{"compound": "La2Ir3PdAs4", "space_group": "P-4m2", "system": "193Ir Mössbauer spectrum", "method": "DFT-r2SCAN", "mean isomer shift against Ir metal [mm/s]": -0.22}
{"compound": "Ir-In-Ga compound IrInGa", "space_group": "P-62m", "system": "Ir-193 Mossbauer data", "method": "DFT-r2SCAN", "mean isomer shift against Ir metal [mm/s]": 0.12}